r2SCAN+D3(BJ) run on SeP2O6F2 (space group P-3) finished: unit cell volume (Z = 1) = 141.4 Å³
r2SCAN+rVV10 run on ZnAmCl4 (space group I4_1/a) finished: cell volume V = 585.6 Å³, number of atoms in the cell = 24
DFT (PBEsol) run on C15 LaAl2 finished: cell volume V = 523.4 Å³, number of atoms in the cell = 24, volume per atom = 21.81 Å³
DFT (r2SCAN) run on GdCuAs2 (space group P4/nmm) finished: volume of the unit cell (Z = 2) = 152.2 Å³, volume per atom = 19.02 Å³
MACE-MPA-0 (machine-learned potential) run on PbSiC2 (space group P3m1) finished: volume of the conventional unit cell = 116.3 Å³, number of formula units Z = 2
PET-MAD-S 1.6 (machine-learned potential) run on rock-salt InN finished: unit cell volume (8 atoms) = 100.7 Å³
mBEEF run on Sr5Mg (space group P-62m) finished: volume of the conventional unit cell = 305.2 Å³, number of formula units Z = 1
r2SCAN+rVV10 run on Sn3GeSe4 (space group Pm) finished: volume of the conventional unit cell (16 atoms) = 422.4 Å³, volume per atom = 26.40 Å³
DFT (PBEsol) run on Nb3Sn (space group Pm-3m) finished: unit cell volume = 72.50 Å³, number of atoms in the cell = 4
DFT (r2SCAN) run on RuRh2PtAl4 (space group I4/mmm) finished: volume of the conventional unit cell (16 atoms) = 214.2 Å³
DFT (PBE) run on Ni2InBi (space group Pmn21) finished: unit cell volume (Z = 2) = 143.1 Å³, volume per atom = 17.89 Å³
HSEsol run on Na4Li8Sn3Te12 (space group C2) finished: volume of the conventional unit cell = 1666 Å³, number of formula units Z = 2